Calculated properties

| Formula | Symmetry | Theory | Remark | Total spin moment [μB/formula unit] |
|---|---|---|---|---|
| TmOBr | #129 | vdW-DF-cx | 4f moments left out | 0.00 |
| K2Ag2HfTe4 | C222 | r2SCAN+rVV10 | - | 0.00 |
| barium zirconate | #74 | r2SCAN | - | 0.00 |
| CaVO2 | C2/m | PBEsol+SOC | - | 0.00 |
| Pa2CoAl3 intermetallic | #194 | r2SCAN | - | 0.04 |
| GeAs2S5 | #13 | r2SCAN+rVV10 | - | 0.00 |
| lithium beryllium titanium fluoride LiBeTiF7 | #146 | r2SCAN | - | 0.00 |
| KTlGeS3 | #12 | r2SCAN+rVV10 | - | 0.00 |
| LiZnIn3Bi4 intermetallic | #215 | r2SCAN+rVV10 | - | 0.00 |
| Li4Mg3V2N6 | C2/m | r2SCAN+rVV10 | - | 0.00 |
| NaFe(CO3)(SeO3) | #146 | r2SCAN+U | - | 0.00 |
| KNO2 | Cm | r2SCAN | - | 0.00 |